DFT results

At the PET-MAD-S 1.6 (machine-learned potential) level, CaHOAt (C2/m) shows a cell volume V of 364.0 Å³ and a number of atoms in the cell of 16.